DFT results

With r²SCAN, we obtain for GaAgPd₂Sc₄ in R3̄m, no. 166 an average atomic basin volume of scandium from Bader analysis of 11.5 Å3, an average atomic basin volume of palladium from Bader analysis of 26.9 Å3, an average atomic basin volume of silver from Bader analysis of 25.3 Å3 and an average atomic basin volume of gallium from Bader analysis of 24.1 Å3.